Simulation summary

| Formula | Symmetry | Theory | Result |
|---|---|---|---|
| W2Ba3N6 | I4/mmm | HSE06 | conventional cell volume (22 atoms) 363.2 Å³ |
| Mo7Ru | Im-3m | HISS | cell volume V (16 atoms) 241.0 Å³ |
| AuScTe3 | P21/m | r²SCAN+rVV10 | volume of the unit cell (Z = 2) 290.2 Å³ |
| AlTa2 | I4/mmm | PET-OMat-S (machine-learned potential) | unit cell volume (Z = 2) 105.2 Å³ |